Computed values

Within r²SCAN with spin–orbit coupling, p-type conduction in Ge₅Si₁₁ (space group P1, no. 1) (remark: The undoped crystal's own electrons and holes change the coefficient by 10 μV/K or more up to 10¹⁹ per cm³ at 900 K, and the second set's often at heavier doping and lower temperature too. Those values hang on the gap, and on giving electrons and holes the same relaxation time. r2SCAN usually makes a gap too narrow. HSE06 gives these bands a gap of 1.03 eV) is found to have a peak thermoelectric power factor per relaxation time at 300 K for a thermopower magnitude of 100 μV/K or more of 12 ×10¹⁰ W/(m K² s).

Au4Si (space group Im-3m) was studied in r²SCAN, where its −Re(ε)/Im(ε) at a wavelength of 633 nm equals 0.35, its opaque-surface solar absorptance α_sol equals 33 %, its VLT (10 nm film) equals 18 % and its mean imaginary part of the interband dielectric function from 800 to 2500 nm equals 65.

CaMg3Ga (space group P21/m) was studied in r²SCAN, where its principal EFG component Vzz at the Ca site equals 1.70 ×10²¹ V/m², its ηQ(Ca) equals 0.26, its absolute value of eQV_zz/h at the calcium nucleus equals 1.68 MHz, its highest zero-field quadrupole resonance frequency of the Ca nuclei equals 0.357 MHz, its principal EFG component Vzz at the Ga site equals -2.50 ×10²¹ V/m² and its ηQ(Ga) equals 0.25.

Within AM05, HfGa₃ (space group Fmmm, no. 69) is found to have an electronic density of states near the Fermi level (within about 0.4 eV) of 0.280 states/eV per atom.

Within r²SCAN, CaPd₆Ag₅ (space group Immm, no. 71) is found to have an unscreened Drude ħω_p of 4.86 eV, a smallest eigenvalue of the unscreened plasma frequency tensor of 4.67 eV, a −Re(ε)/Im(ε) at a wavelength of 633 nm of 0.16, an opaque-surface solar absorptance α_sol of 39 %, a VLT (10 nm film) of 30 % and a hyperbolic bandwidth of 0.00 eV.

barium pyroarsenate (space group P1̄, no. 2) was studied in r²SCAN, where its formation energy from the elements equals -2.28 eV atom⁻¹.

Y₃Pt₂Ge₄ (space group C2/m, no. 12) was studied in r²SCAN, where its R at λ = 450 nm equals 39 %, its R at λ = 550 nm equals 44 %, its R at λ = 633 nm equals 49 % and its R at λ = 650 nm equals 49 %.

Within HSE06 with spin–orbit coupling, p-type conduction in spinel magnesium scandium sulfide is found to have a peak thermoelectric power factor per relaxation time at 300 K for a thermopower magnitude of 100 μV/K or more of 11 ×10¹⁰ W/(m K² s).